Calculations on CrSnTe3 in R-3 with r²SCAN+rVV10 yield an E_hull of 83 meV atom⁻¹, an E_coh per atom of 3.21 eV per atom, a total DOS at the Fermi energy of 0.46 per eV per atom, a γ_band of 5.40 mJ/(mol K²), a density ρ of 6.25 g cm⁻³ and a SOC-corrected formation energy of -0.259 eV per atom. Calculations on La2Ni4GaAl in P-3m1 with DFT (r2SCAN) yield an E_hull of 15 meV atom⁻¹, an E_coh per atom of 4.61 eV per atom, a total DOS at the Fermi energy of 0.71 per eV per atom, a γ_band of 13.36 mJ/(mol K²) and a density ρ of 6.89 g cm⁻³. Calculations on η-Mo3Fe3N in Fd-3m with DFT (r2SCAN) yield an E_hull of 26 meV atom⁻¹, an E_coh per atom of 5.23 eV per atom, a total DOS at the Fermi energy of 0.78 per eV per atom, a γ_band of 12.81 mJ/(mol K²) and a density ρ of 8.99 g cm⁻³. With r²SCAN+rVV10, we obtain for amorphous Si92Mg8 oxynitride with 17% N (remark: a learned potential made the glass) a phonon entropy Sph (T = 300 K) of 1.58 k_B per atom and a ZPVE of 104 meV atom⁻¹. With DFT (r2SCAN), we obtain for Li6UO6 (hexalithium uranate) in R-3m a vibrational entropy S_vib at T = 50 K of 9 J/(mol K), a vibrational entropy S_vib at T = 100 K of 36 J/(mol K), a vibrational entropy S_vib at T = 200 K of 120 J/(mol K), a vibrational entropy S_vib at T = 298 K of 202 J/(mol K), a vibrational entropy S_vib at T = 600 K of 393 J/(mol K) and a vibrational entropy S_vib at T = 1000 K of 549 J/(mol K). Calculations on Bi10 Te3 in R-3m with r²SCAN+rVV10 yield an E_coh per atom of 2.64 eV per atom, a total DOS at the Fermi energy of 0.06 per eV per atom, a γ_band of 1.7 mJ/(mol K²), a density ρ of 8.94 g cm⁻³ and a SOC-corrected formation energy of -0.082 eV per atom. Calculations on TlIO3 in R3m with DFT (r2SCAN) yield a Cv (T = 50 K) of 50.0 J/(mol K), a Cv (T = 100 K) of 71.5 J/(mol K), a Cv (T = 200 K) of 92.5 J/(mol K), a Cv (T = 298 K) of 103.5 J/(mol K), a Cv (T = 600 K) of 117.5 J/(mol K) and a Cv (T = 1000 K) of 122.0 J/(mol K). With r²SCAN+rVV10, we obtain for Ag3 Ba2 Bi4 Sn1 in P-4m2 an E_hull of 64 meV atom⁻¹, an E_coh per atom of 3.19 eV per atom, a total DOS at the Fermi energy of 0.22 per eV per atom, a γ_band of 5.3 mJ/(mol K²), a density ρ of 8.46 g cm⁻³ and a SOC-corrected formation energy of -0.412 eV per atom. With DFT (r2SCAN), we obtain for Cu1 Ir1 Rh1 Sn1 in F-43m an E_hull of 42 meV atom⁻¹, an E_coh per atom of 5.14 eV per atom, a total DOS at the Fermi energy of 0.35 per eV per atom, a γ_band of 3.32 mJ/(mol K²), a density ρ of 13.47 g cm⁻³ and a SOC-corrected formation energy of -0.193 eV per atom. With DFT (r2SCAN), we obtain for P2 Pt1 Sr1 in Cmcm an E_hull of 46 meV atom⁻¹, an E_coh per atom of 4.60 eV per atom, a total DOS at the Fermi energy of 0.21 per eV per atom, a γ_band of 1.96 mJ/(mol K²), a density ρ of 6.88 g cm⁻³ and a SOC-corrected formation energy of -1.024 eV per atom. Calculations on hexagonal close-packed titanium (Ti) with PBEsol+DMFT yield a γ of 2.686 mJ/(mol K²). In the lab, it shows a Sommerfeld coefficient of 3.32 mJ/(mol K²) (hcp). With a learned potential, harmonic, on a structure that the potential relaxed and DFT didn't, we obtain for Pd8Au2Al in C2/m an upper-to-lower edge frequency ratio of the lowest phonon band gap (machine-learning potential, 1 if no gap) of 1, a ZPE (MLIP) of 27.4 meV atom⁻¹ and a MLIP vibrational entropy S_vib at 298 K of 396 J/(mol K).